DFT results

Compound	Space group	Functional	Result
C26H38N6Ni	C2/m	r²SCAN+SOC	hole-band spin splitting 0.00 meV; valence-band spin-splitting strength αv 0.00 eV Å; CB spin splitting 0.00 meV; spin-splitting strength α in the conduction band 0.00 eV Å
AlCNSi	P3m1	r²SCAN+SOC	hole-band spin splitting 0.00 meV; CB spin splitting 0.00 meV
Cu₂LuO₂ScSe₂	P4mm	r²SCAN+SOC	hole-band spin splitting 0.00 meV; CB spin splitting 10 meV
C₇H₅Cl₃O	P2₁/c	r²SCAN+SOC	hole-band spin splitting 0.00 meV; valence-band spin-splitting strength αv 0.00 eV Å; CB spin splitting 0.00 meV; spin-splitting strength α in the conduction band 0.00 eV Å
ZnC₆H₂O₄N₂·2H₂O	P1̄	r²SCAN+SOC	hole-band spin splitting 0.00 meV; valence-band spin-splitting strength αv 0.00 eV Å; CB spin splitting 0.00 meV; spin-splitting strength α in the conduction band 0.00 eV Å
C₉H₈N₂O₆	P1̄	r²SCAN+SOC	hole-band spin splitting 0.00 meV; valence-band spin-splitting strength αv 0.00 eV Å; CB spin splitting 0.00 meV; spin-splitting strength α in the conduction band 0.00 eV Å
C₇H₄N₂O₂	P2₁2₁2₁	r²SCAN+SOC	hole-band spin splitting 0.00 meV; CB spin splitting 0.00 meV
C₆H₂₄Cl₆N₃Sb	P1̄	r²SCAN+SOC	hole-band spin splitting 0.00 meV; valence-band spin-splitting strength αv 0.00 eV Å; CB spin splitting 0.00 meV; spin-splitting strength α in the conduction band 0.00 eV Å